When rhombohedral SiB<sub>6</sub> (R-3m) is calculated with DFT-PBE, the unit cell volume (hexagonal axes) is 390.6 Å³ and the number of atoms in the cell is 42.

When monoclinic TiGeSi (C2/c) is calculated with optB88-vdW, the unit cell volume is 185.1 Å³ and the number of formula units Z is 4.

We ran MACE-MPA-0 (machine-learned potential) on orthorhombic Ba<sub>2</sub>TiSnO<sub>6</sub> (Pmm2) and found that its unit cell volume (Z = 1) is 140.0 Å³ and its volume per atom is 14.00 Å³.

We ran PET-MAD-S 1.6 (machine-learned potential) on rhombohedral VNbCB (R3m) and found that its unit cell volume (hexagonal axes, 12 atoms) is 127.6 Å³.

We ran hybrid DFT (HSE06) on monoclinic Na<sub>2</sub>CaCrRe<sub>2</sub>B<sub>9</sub>P<sub>15</sub> (Cm) and found that its unit cell volume (60 atoms) is 816.0 Å³.

We ran PET-MAD-S 1.6 (machine-learned potential) on trigonal Zn<sub>3</sub>Se<sub>2</sub>Te (P3m1) and found that its unit cell volume (Z = 2) is 295.9 Å³.

We ran r²SCAN+rVV10 on Cs2H (P-3m1) and found that its unit cell volume (9 atoms) is 470.5 Å³.

When tetragonal ScHfP<sub>2</sub> (P4/mmm) is calculated with DFT-PBEsol, the unit cell volume (4 atoms) is 70.55 Å³.

When tetragonal NaO (P4/mmm) is calculated with AM05, the unit cell volume is 21.78 Å³ and the number of atoms in the cell is 2.

When tetragonal Ba<sub>2</sub>SrSc (P4mm) is calculated with DFT-PBEsol, the unit cell volume (4 atoms) is 179.8 Å³.

We ran DFT-PBEsol on orthorhombic AgFeSnSe<sub>4</sub> (Imma) and found that its unit cell volume (Z = 4) is 615.4 Å³.

When orthorhombic Rb<sub>2</sub>Ni<sub>2</sub>MnSe<sub>4</sub> (Fmmm) is calculated with r²SCAN+rVV10, the unit cell volume (Z = 4) is 903.6 Å³.